Calculated properties

With PET-OMAD-S (machine-learned potential), we obtain for wurtzite InAs (space group P63mc) a cell volume of 113.1 Å³ and a number of atoms in the cell of 4.